Computed values

P-4m2 Ga2AsP(100) [zincblende (110)] on F-43m AlP(110) was studied in HSE (remark: not checked against measurements), where its VBO (Ga2AsP relative to AlP) equals 0.95 eV and its CBO (Ga2AsP relative to AlP) equals 0.46 eV. SrCaRu2O8 [P-3m1] was studied in r²SCAN, where its m_e* equals 6.60 m_e. TaW2MoCo2 [Fmm2] was studied in r2SCAN+rVV10, where its average volume per atom equals 14.1 Å³/atom. The Ti_Mo–P_S complex in 2H-moly disulfide was studied in r²SCAN (remark: P_S–Ti_Mo(-3) may not be converged), where its (-2/-3) level relative to the valence band maximum equals 0.97 eV. Within PET-OMAD-S (machine-learned potential), MgB2C2 [I4/mcm] is found to have a lowest Γ-point phonon frequency excluding acoustic modes (imaginary reported as negative) of -148.2 1/cm. Within PBEsol+D3(BJ), cuprous phosphate [P-43m] is found to have a ΔE_f of -0.99 eV atom⁻¹. ErOI [P4/nmm] was studied in r2SCAN+rVV10, where its ρ equals 7.46 g cm⁻³ and its formation energy with respect to competing phases equals -131 meV per atom. Within r2SCAN+rVV10, amorphous GeTeSe (atomic ratio Ge:Te:Se = 30:9:61) (remark: a learned potential made the glass) is found to have a constant-volume specific heat (harmonic approximation, 100 K) of 0.208 J/(g K), a constant-volume specific heat (harmonic approximation, 150 K) of 0.250 J/(g K), a constant-volume specific heat (harmonic approximation, 200 K) of 0.271 J/(g K), a constant-volume specific heat (harmonic approximation, 250 K) of 0.282 J/(g K), a constant-volume specific heat (harmonic approximation, 300 K) of 0.289 J/(g K) and a constant-volume specific heat (harmonic approximation, 400 K) of 0.296 J/(g K).